Computed values

SrCa2NpN4 in Imma by r2SCAN => cell volume V (32 atoms) 497.3 Å³
trigonal Ru₂Ir in P3̄m1 by PBEsol => cell volume V 81.36 Å³, number of formula units Z 2
triclinic K₂InBiI₄Br₂ in P1 by HSE06 => cell volume V 453.5 Å³, number of atoms in the cell 10, volume per atom 45.35 Å³
tetragonal RuPdGa₂ in P4/mmm by r2SCAN => cell volume V 55.44 Å³, number of formula units Z 1, volume per atom 13.86 Å³